Calculated properties

- AgGa5Se4S4 (space group P-42m): r²SCAN enthalpy of formation -0.70 eV per atom